First-principles data

SiSn (space group P3m1) by r2SCANh → cell volume 215.6 Å³, number of formula units Z 4
orthorhombic LaInSe2 (space group Pmc2_1) by r2SCAN meta-GGA → cell volume (Z = 2) 214.5 Å³
PtPd8 (space group I4/mmm) by PET-OMAD-S (machine-learned potential) → cell volume (Z = 2) 262.2 Å³
orthorhombic MgZnAl (space group Imma) by r2SCAN-L → cell volume (12 atoms) 205.3 Å³
SnGeSe2 (space group C2/m) by SCAN+rVV10 → cell volume 194.4 Å³, number of atoms in the cell 8
PbSi2N4 (space group P21/m) by PET-OMAD-S (machine-learned potential) → cell volume 181.5 Å³, number of formula units Z 2
tetragonal Sc4FePt (space group P4/mmm) by PET-OMat-S (machine-learned potential) → cell volume 119.3 Å³, number of atoms in the cell 6
hexagonal CeNi3B2 (space group P6/mmm) by PET-OMat-S (machine-learned potential) → cell volume (Z = 1) 68.81 Å³, volume per atom 11.47 Å³
rhombohedral Mg5In (space group R32) by DFT (PBEsol) → cell volume (hexagonal axes) 402.8 Å³, number of formula units Z 3
orthorhombic Ta3Ti5Si8 (space group Pmm2) by PET-OMat-S (machine-learned potential) → cell volume (Z = 1) 244.9 Å³, volume per atom 15.31 Å³
Sc4Se3Te3 (space group C2/m) by rev-vdW-DF2 → cell volume 541.8 Å³, number of formula units Z 2
rhombohedral BiAlO3 by DFT (PBEsol) → cell volume (hexagonal axes) 329.2 Å³, number of atoms in the cell 30
tetragonal Zr2CuZn (space group P4/mmm) by r2SCAN meta-GGA → cell volume 71.16 Å³, number of formula units Z 1
orthorhombic BaCaAg4Ge2S8 (space group P222) by HSE06 hybrid DFT → cell volume (16 atoms) 365.8 Å³
HfZr2CoNi2Al3 (space group Amm2) by SevenNet-0 (machine-learned potential) (remark: doubtful: it relaxed to a cell whose proportions differ from the given one's by over 8%) → cell volume 285.9 Å³, number of formula units Z 2
rhombohedral CdSrPBr (space group R3m) by HSE06 hybrid DFT → cell volume (hexagonal axes) 365.2 Å³, number of atoms in the cell 12